Crystal & Symmetry & Method & Remark & Result \\
\hline
MoCdZn8 & P-3m1 & DFT (r2SCAN) & - & total magnetic moment 0.00 μB per formula unit \\
La$_{32}$BTe$_{23}$ & No. 82 & r2SCAN+rVV10 & - & net moment 0.00 μB/formula unit \\
SrAu$_{5}$Al$_{2}$As & No. 160 & DFT (r2SCAN) & - & magnetic moment per formula unit 0.00 μB \\
GdCuTeS & No. 14 & DFT (r2SCAN) & - & total spin moment 0.00 μB per formula unit \\
TiTa$_{2}$AgZnSn$_{2}$Ge & No. 75 & DFT (r2SCAN) & - & net moment per formula unit 0.19 μB \\
FeIn2Si & Cmcm & DFT (r2SCAN) & - & total magnetic moment 0.00 μB per formula unit \\
Zn$_{15}$RuO$_{12}$S$_{4}$ & No. 8 & DFT (r2SCAN) & the magnetic order is undecided & net magnetisation 2.00 μB per formula unit \\
LaCd$_{2}$ & No. 191 & DFT (PBEsol) & - & net magnetisation 0.00 μB per formula unit \\
Pt3Cu3Al2 & Pmmm & DFT (PBEsol) & - & magnetic moment per formula unit 0.00 μB \\
FeGeO3 & Pmma & rVV10 & other calculations of this phase find no net moment & magnetic moment 4.06 μB/formula unit \\
Hf$_{3}$CN$_{2}$ & No. 71 & DFT (PBEsol) & - & net magnetic moment 0.00 μB per formula unit \\
MnRu$_{3}$Al$_{2}$ & No. 123 & DFT-LDA & not the ground state & magnetic moment per formula unit 2.09 μB \\
TaVW & No. 107 & DFT (r2SCAN) & - & magnetic moment per formula unit 0.00 μB \\
Sc$_{7}$WN$_{9}$ & No. 146 & DFT-LDA & - & total magnetic moment per formula unit 0.00 μB \\
TlPb$_{3}$Se$_{3}$F & No. 156 & rev-vdW-DF2 & - & net magnetisation 0.00 μB per formula unit \\
TiNbVSn & No. 216 & GAM & doubtful & net magnetic moment 0.15 μB/formula unit \\
KLi$_{2}$CrO$_{3}$ & No. 62 & PBE+U & another spin order may be lower & magnetic moment per formula unit 3.00 μB \\
NiFe & No. 187 & DFT (PBE) & - & magnetic moment per formula unit 3.10 μB \\
CrSnO$_{2}$ & No. 194 & MVS & - & magnetic moment 2.97 μB/formula unit \\
CrCu$_{5}$ & No. 65 & DFT-LDA & not the ground state & total magnetic moment 3.58 μB/formula unit \\
CsK$_{2}$P & No. 186 & r2SCAN+rVV10 & - & total magnetic moment 0.00 μB per formula unit \\
MgZr$_{2}$In$_{5}$ & No. 123 & DFT (r2SCAN) & - & magnetic moment per formula unit 0.00 μB \\
InTaOF$_{4}$ & No. 5 & r2SCAN+rVV10 & - & magnetic moment 0.00 μB per formula unit \\
Nb$_{4}$Ge$_{3}$ & No. 15 & DFT (r2SCAN) & - & total spin moment 0.00 μB/formula unit \\